First-principles data

At the r²SCAN level, Zr2Ga3 (Fdd2) shows a defect-free London length λ$_L$ calculated with r2SCAN, including the spin-orbit correction if any of 69 nm, an intrinsic coherence length ξ$_0$ (r²SCAN, SOC-corrected where applicable) of 3095 nm, a λ⟨ω²⟩ (r2SCAN, with any SOC correction) of 130 meV² and an electron-phonon-coupling-weighted log-average phonon energy of 16.6 meV.